DFT results

CoIr3 (Pm-3m) | r2SCAN | formation energy: 0.04 eV/atom
NiCr2Te4 (Fd-3m) | r2SCAN | shear modulus: 20 GPa | Young's modulus: 54 GPa
Ni2RuSc5 (I4/mcm) | r2SCAN | absorption of a small sphere in water (400 to 700 nm): 13 μm²/μm³ | absorption of a small sphere in water (700 to 1350 nm): 5.6 μm²/μm³
Au2F8Sr (I422) | r2SCAN (remark: signs depend on the cell's orientation) | Pockels coefficient (r41): -0.62 pm/V
PdRh3Sc4 (R-3m) | r2SCAN | interband ε2 (0.5 eV): 81 | interband ε2 (0.75 eV): 31 | interband ε2 (1 eV): 19 | interband ε2 (1.25 eV): 15 | interband ε2 (1.5 eV): 14 | interband ε2 (2 eV): 10
MgO6SnZn4 (P3) | PBEsol | electron effective mass: 0.43 m_e
Mn3Ge (I4mm) | r2SCAN | shear modulus: 62 GPa
Ce3N8Nd5 (R-3m) | r2SCAN | resistivity times mean free path along worst axis: 42.2 ×10⁻¹⁶ Ω m²
NiPd2Sc4Zn (R-3m) | r2SCAN | elastic constant (C11): 159 GPa | elastic constant (C12): 88.6 GPa | elastic constant (C13): 80.2 GPa | elastic constant (C33): 166 GPa | elastic constant (C44): 28.6 GPa | elastic constant (C14): -6.5 GPa
AcP5 (P21/m) | r2SCAN with spin–orbit coupling | valence spin splitting: 0.00 meV | valence spin splitting coefficient α: 0.00 eV Å | conduction spin splitting: 0.00 meV | conduction spin splitting coefficient α: 0.00 eV Å
CCa2Ge2Os2 (C2/m), strained +1.2% in shear between [010] and [001] | PET-OMAD-S (machine-learned potential) | lowest optical phonon at the zone centre (negative if imaginary): 103.7 cm⁻¹
AlB2N3 (P-4m2) | HSE06 | lattice constant a: 2.699 Å | lattice constant c: 11.84 Å | density: 3.489 g/cm³ | mean distance to the nearest neighbour: 1.657 Å | shortest distance from Al to its first shell of neighbours: 1.808 Å | longest distance from Al to its first shell of neighbours: 1.819 Å
MgS2Zn (R3m) | r2SCAN (remark: without LO-TO splitting) | highest zone-center phonon: 364 cm-1
Cs2H2Pd (I4/mmm) | TM | electron effective mass: 0.37 m_e
GeN6Sr7 (Pbcn), N_i center | r2SCAN with HSE06 band edges (remark: further charges may be stable) | unpaired electrons (charge +3): 0.00 | unpaired electrons (charge +1): 2 | unpaired electrons (charge 0): 1
Au2CaIn (P4/mmm) | PBEsol | lowest optical phonon at the zone centre (negative if imaginary): 34.09 cm⁻¹
PRu5Ta2 (Pbam) | r2SCAN | mean Bader charge (Ta): 1.46 e | mean Bader charge (Ru): -0.51 e | mean Bader charge (P): -0.39 e
B6GaO18ScSr6 (R-3) | HSE06 | calculated band gap: 6.73 eV
Cs2F6LiRh (Fm-3m) | PBEsol | electron effective mass: 2.48 m_e
InO6Sr2Ta (C2/m), V_Sr center, growth conditions most conducive to defect formation | r2SCAN with HSE06 band edges (remark: further charges may be stable) | formation energy with Fermi level in mid gap: 0.20 eV
Ag2AlBS4 (I-4) | r2SCAN | mean longitudinal polar phonon: 43 meV
tetragonal rubidium hexabromotellurate(IV), holes | HSE06 with spin–orbit coupling | highest power factor over relaxation time (300 K): 18 ×10¹⁰ W/(m K² s) | highest power factor over relaxation time (600 K): 26 ×10¹⁰ W/(m K² s) | highest power factor over relaxation time (900 K): 28 ×10¹⁰ W/(m K² s)
Au3IrY4 (P4/mmm) | r2SCAN | width of hyperbolic range: 0.00 eV | mean interband ε2 from 800 to 2500 nm: 23
CSY2 (R-3m) | HSE06 | calculated least direct gap: 0.74 eV | calculated band gap with spin-orbit coupling: 0.41 eV | calculated least direct gap with spin-orbit coupling: 0.73 eV
MgVRu2 (P4/mmm) | r2SCAN | calculated band gap: 0.00 eV
Ba2Sn (Pnma) | HSE06 with spin–orbit coupling | undoped carriers of each sign (300 K): 4.7e+15 per cm³ | undoped carriers of each sign (600 K): 6.2e+17 per cm³ | undoped carriers of each sign (900 K): 5.4e+18 per cm³
interface of β-Ga2O3 with β-Al0.25In0.25Ga1.5O3 grown on β-Ga2O3(001) | a dielectric-dependent hybrid with spin–orbit coupling | electron barrier from the first layer into the second: 0.003 eV | calculated first layer's gap: 5.041 eV | calculated second layer's gap: 5.036 eV
AlGa2N4Sc (P-42m), biaxially strained by -2.4% in the (100) plane, cell otherwise fixed | PBE0 | calculated smallest direct gap: 5.172 eV
GaPd6V (P4/mmm) | r2SCAN | bulk modulus: 181 GPa
HfRh4Zn2Al (P4/mmm) | PBEsol with spin–orbit coupling | resistivity at 300 K: 8.4 μΩ cm
CoF6Pt (P-31c) | r2SCAN+U shifted to the HSE06 gap | onset of direct absorption at 1 per μm: 3.48 eV | calculated onset above band gap: 0.09 eV | onset of direct absorption at 10 per μm: 3.67 eV | direct absorption at 589 nm: 0.00 per μm | efficiency of an ideal solar cell 0.5 μm thick by direct absorption: 1.3 %
AlBiS3 (P21/c), T = 300 K | r2SCAN+rVV10 | lattice thermal conductivity (a): 1.8 W/(m K) | lattice thermal conductivity (b): 2.4 W/(m K) | lattice thermal conductivity (c): 1.2 W/(m K)